## yuanjiangite (SnAu)
MS1 results
cell volume: 89.26 Å³
number of formula units Z: 2

## Sn2CaSrO6 (Amm2)
HSE06 results
cell volume: 253.8 Å³
number of formula units Z: 2

## Ti2Ta3C5 (C2/m)
revTPSS results
cell volume: 213.8 Å³
number of atoms in the cell: 20

## In2Ba (P63/mmc)
r2SCAN+SOC results
cell volume: 198.6 Å³
number of atoms in the cell: 6
volume per atom: 33.09 Å³

## Cu2AgAsTe4 (Pmn21)
MACE-MPA-0 (machine-learned potential) results
cell volume (Z = 2): 462.7 Å³

## SnAlZnCu3O6 (C2)
r²SCAN results
cell volume: 276.0 Å³
number of atoms in the cell: 24

## PdEr2H6 (I4/mmm)
r²SCAN results
cell volume: 164.5 Å³
number of formula units Z: 2

## HgMg2SeTe2 (Cm)
HSE06 results
cell volume: 381.0 Å³
number of atoms in the cell: 12